DFT results

| Formula | Space group | System | Functional | Remark | Result |
|---|---|---|---|---|---|
| C₆H₂Cl₃I | P2₁/c | - | r2SCAN+rVV10 | - | effective mass of holes normal to the (100) plane 1.3 m_e; hole effective mass along the c axis 4.6 m_e |
| Cu₉Mn₃La₂P₇ | P6̄ | - | r2SCAN | - | CIELAB lightness L* 76; color coordinate a* -1; CIELAB b* 2; chroma in the CIE L*a*b* colour space 2 |
| Fm-3m Au(100) on Fm-3m BaS(100) | - | - | r2SCAN+rVV10 | this method failed a lab check: work of separation | work of separation per unit area 0.886 J/m² |
| Sc4Te3Se | Cmmm | - | r2SCAN | - | ħω_p 2.85 eV; Fermi velocity v_F (rms) 3.49 ×10⁵ m/s; bulk resistivity × electron mean free path 22.7 ×10⁻¹⁶ Ω m²; min. plasma freq. 2.25 eV; largest principal value of ω_p 3.56 eV; best-axis ρλ 15.8 ×10⁻¹⁶ Ω m² |
| Ga₃AuPt₄Ba₂ | P4̄m2 | - | r2SCAN | - | shear modulus μ 15.8 GPa; E-modulus 45.0 GPa; Poisson's ratio (μ) 0.42; mass density 11.4 g/cc; bulk modulus of elasticity 97.6 GPa; universal elastic anisotropy index 3.3 |
| Fe₂ZrSi₂ | I4/mmm | (101) facet, terminated by Si over Fe | r2SCAN | - | magnetization integrated within the sphere around each topmost Fe atom 2.60 μ_B |
| GaAl6As7 | I-4m2 | neutral As vacancy (site 1 of 4), 28-atom cell, from the pure elements | HSE06 | doubtful: it includes the strain energy of another functional's geometry | ΔE_f 3.8 eV |
| Si₂B₁₁P | Cm | - | HSE06 | - | theoretical lowest direct bandgap 3.00 eV |
| Al₂ScB₆ | P6/mmm | - | r2SCAN | - | mass density 3.38 g/cc; energy relative to competing phases 38 meV atom⁻¹; crystal binding energy relative to isolated atoms 5.71 eV/atom; Fermi-level density of states 0.18 per eV per atom |
| HfV2MoN2 | Imm2 | - | PET-OMAD-S (machine-learned potential) | doubtful: it relaxed to a cell whose proportions differ from the given one's by over 8% | isotropic shear modulus μ (Hill approximation) 103.8 GPa; Hill-averaged Young's modulus 267.7 GPa; max. Γ phonon freq. (computed cell) 719.7 cm⁻¹; ν_H 0.290; longitudinal acoustic velocity (polycrystalline average) 6.144 km s⁻¹; transverse acoustic velocity v_T in polycrystalline form 3.342 km s⁻¹ |
| PtTi₂ScN | I4/mcm | (100) facet, 5.7 Å film | GAM | doubtful: it includes the strain energy of another functional's geometry | E_surf 2.0 J/m² |
| Cu₂Fe₂La₃Si₄ | Immm | - | r2SCAN | - | Fe-site V_zz 0.90 ×10²¹ V/m²; η of the EFG at Fe 0.28; Cu-site V_zz 6.53 ×10²¹ V/m²; η of the EFG at Cu 0.36; absolute value of the nuclear quadrupole coupling constant of copper 34.8 MHz; highest zero-field quadrupole resonance frequency of the Cu nuclei 17.8 MHz |
| SnGe₃C₈ | P3m1 | - | PBEsol | - | electronic density of states near the Fermi level (within about 0.4 eV) 0.091 states/eV per atom |
| La₂PN₄ | Pnma | - | r2SCAN | - | 5d orbital population per La atom (occupied states) 1.3; occupied La 5d band center relative to the Fermi level -2.58 eV; 4f orbital population per La atom (occupied states) 0.2; occupied La 4f band center relative to the Fermi level -1.57 eV; 3p orbital population per P atom (occupied states) 1.1; occupied P 3p band center relative to the Fermi level -4.46 eV |
| Ca4AgAu3 | I4/mmm | - | r2SCAN | - | density of states at the Fermi level 0.71 per eV per atom |
| OsLi₆O₆ | R3̄ | - | r2SCAN | - | spacing between the uppermost valence band and the next one of like spin 0.01 eV |